First-principles data

Crystal  Space group  Functional  Remark  Result
Hf2Te3OCl4  Cm  r2SCAN+D3(BJ)  -  volume of the unit cell 518.0 Å³; number of formula units Z 2
PbGe3Te12  I4/mmm  PET-MAD-S 1.6 (machine-learned potential)  -  volume of the unit cell (32 atoms) 985.0 Å³
Nb6AlBi  Pm-3  r2SCAN meta-GGA  -  volume of the unit cell 147.0 Å³; number of formula units Z 1
SiGe  Pm  GFN1-xTB (tight binding)  -  volume of the unit cell (8 atoms) 184.7 Å³
yttrium(III) phosphide  I4/mmm  MACE-MPA-0 (machine-learned potential)  -  volume of the unit cell 91.11 Å³; number of atoms in the cell 4
δ′-NbN  P63/mmc  DFT (PBEsol)  -  volume of the unit cell (4 atoms) 41.69 Å³; volume per atom 10.42 Å³
Na2CoGeO4  Pmn2_1  r2SCAN+U  -  volume of the unit cell 212.6 Å³; number of atoms in the cell 16
antiperovskite Ca3NBi  Pm-3m  DFT (PBEsol)  -  volume of the unit cell (5 atoms) 114.0 Å³; volume per atom 22.81 Å³
NaGaIn2Cl6  R-3  DFT (PBEsol)  -  volume of the unit cell (hexagonal axes) 762.5 Å³; number of formula units Z 3
HfSbTe  Immm  r2SCAN+rVV10  -  volume of the unit cell (12 atoms) 300.7 Å³
antiperovskite Co3CuN  -  DFT (PBEsol)  -  volume of the unit cell (Z = 1) 49.82 Å³; volume per atom 9.965 Å³
Mo2GeSi3  Amm2  PET-MAD-S 1.6 (machine-learned potential)  -  volume of the unit cell (12 atoms) 164.5 Å³
Ti2VAlC2  P6_3mc  PET-OMat-S (machine-learned potential)  -  volume of the unit cell (12 atoms) 145.8 Å³
Sr4Ru7Sb8  C2/m  SCAN  -  volume of the unit cell 1751 Å³; number of atoms in the cell 76
CuHf2Sb3  P-4m2  MACE-MPA-0 (machine-learned potential)  -  volume of the unit cell 129.2 Å³; number of atoms in the cell 6; volume per atom 21.53 Å³
MgVP2O7  C2  r2SCAN+U  -  volume of the unit cell 240.7 Å³; number of atoms in the cell 22
Mg4La4N4SO3  Cm  PET-OMAD-S+D3(BJ) (machine-learned potential)  doubtful: it relaxed to a cell whose proportions differ from the given one's by over 8%  volume of the unit cell 542.5 Å³; number of formula units Z 2
Ba2Ni3Pd12Ag2  R-3m  r2SCAN meta-GGA  -  volume of the unit cell (hexagonal axes) 977.5 Å³; number of formula units Z 3; volume per atom 17.15 Å³
ScAgSiSn  Pmmm  r2SCAN meta-GGA  -  volume of the unit cell (4 atoms) 76.70 Å³
barium hafnium sulfide  P3m1  DFT (PBEsol)  -  volume of the unit cell 122.2 Å³; number of atoms in the cell 5
Al8BC5  Cm  r2SCAN+rVV10  -  volume of the unit cell 330.7 Å³; number of atoms in the cell 28; volume per atom 11.81 Å³
Ti3Se2S4  P3m1  r2SCAN+D4  -  volume of the unit cell (9 atoms) 183.9 Å³; volume per atom 20.43 Å³
ordered Cs2LiGe3Sb0.25As0.75  R3  r2SCAN meta-GGA  -  volume of the unit cell (hexagonal axes, 84 atoms) 2693 Å³
Hf2Te3  R-3  DFT (PBEsol)  -  volume of the unit cell (hexagonal axes, 30 atoms) 800.7 Å³